DFT results

LiPt2Al4 [R-3m] was studied in PBEsol, where its G-modulus equals 55 GPa and its Young's modulus equals 144 GPa. Within r2SCAN, ordered Ta0.6Nb0.4 [I4/mmm] is found to have a G-modulus of 52.3 GPa, a Young's modulus of 144 GPa, a Poisson's ratio σ of 0.38, a ρ of 13.4 g cm⁻³, a bulk modulus under hydrostatic loading of 192 GPa and a universal elastic anisotropy index of 0.02. Cs2HgSbBr6 [Fm-3m] was studied in r2SCAN+rVV10, where its G-modulus equals 8 GPa and its Young's modulus equals 21 GPa. CaNiH3 [Pm-3m] was studied in r2SCAN, where its G-modulus equals 60.5 GPa, its Young's modulus equals 151 GPa, its Poisson's ratio σ equals 0.25, its ρ equals 3.94 g cm⁻³, its bulk modulus under hydrostatic loading equals 101 GPa and its universal elastic anisotropy index equals 0.00.